Simulation summary

FeBeF4 (I-4, no. 82) by r2SCAN+U (remark: the magnetic order is undecided) => total magnetic moment per formula unit 4.00 μB
CeHgV2O8 (I-4m2) by DFT (r2SCAN) (remark: the magnetic order is undecided) => total magnetic moment per formula unit 0.00 μB